Calculations on K₂Co₃Se₄ (space group Fmmm, #69) with r2SCAN shifted to the HSE06 gap yield a theoretical onset above band gap of 0.37 eV, an onset of direct absorption at 10 per μm of 2.63 eV, a direct absorption at 589 nm of 0.00 per μm and an efficiency of an ideal solar cell 0.5 μm thick by direct absorption of 14.3 %. Calculations on Tl₂VBr₂Cl₄ (space group C2/m, #12) with r2SCAN+U+rVV10 shifted to the HSE06 gap yield a theoretical onset above band gap of 0.29 eV, an onset of direct absorption at 10 per μm of 2.14 eV, a direct absorption at 589 nm of 7.9 per μm and an efficiency of an ideal solar cell 0.5 μm thick by direct absorption of 21.9 %. Calculations on Na₂Mn₂PdO₆ (space group C2/m, #12) with r2SCAN+U shifted to the HSE06 gap yield a theoretical onset above band gap of 0.13 eV, an onset of direct absorption at 10 per μm of 2.91 eV, a direct absorption at 589 nm of 0.00 per μm and an efficiency of an ideal solar cell 0.5 μm thick by direct absorption of 8.3 %. With r2SCAN+rVV10 shifted to the HSE06 gap, we obtain for GeSi₂As₃ (space group C2/m, #12) a theoretical onset above band gap of 0.58 eV, an onset of direct absorption at 10 per μm of 2.49 eV, a direct absorption at 589 nm of 3.5 per μm and an efficiency of an ideal solar cell 0.5 μm thick by direct absorption of 18.8 %.